DFT results

r2SCAN+U run on trigonal NaCeNiF6 [P-31c] finished: max. atomic-sphere spin moment m_s = 1.75 μ_B
r2SCAN+U run on monoclinic Co2V2O5(SeO3)2 [P2_1/m] finished: max. atomic-sphere spin moment m_s = 2.62 μ_B, energy change from the most favourable altermagnetic order to the most favourable competing order = -1.0 meV per magnetic atom
r²SCAN run on tetragonal V4MoFe [P4/mmm] finished: max. atomic-sphere spin moment m_s = 2.24 μ_B
r²SCAN run on tetragonal FeCoGa2 [I4/mmm] finished: max. atomic-sphere spin moment m_s = 2.28 μ_B
r²SCAN run on tetragonal Mg3NpN4 [I4/mmm] finished: max. atomic-sphere spin moment m_s = 1.05 μ_B
r²SCAN run on hexagonal Zr6CrAl2 [P-62m] finished: max. atomic-sphere spin moment m_s = 2.73 μ_B
r²SCAN run on Ti6NbBi [Amm2] finished: max. atomic-sphere spin moment m_s = 1.00 μ_B, energy change from the most favourable altermagnetic order to the most favourable competing order = -17 meV per magnetic atom
r²SCAN run on tetragonal Cs2CuF5 [P4/mmm] finished: max. atomic-sphere spin moment m_s = 1.15 μ_B